Calculated properties

According to r²SCAN, rhombohedral NaBa₃IrO₆ (R3̄c) has an elastic shear modulus of 44.2 GPa, an E-modulus of 115 GPa, a Poisson ratio (ν) of 0.30, a mass per unit volume of 6.80 g/cm³, an inverse volume compressibility of 93.4 GPa and an AU of 0.07.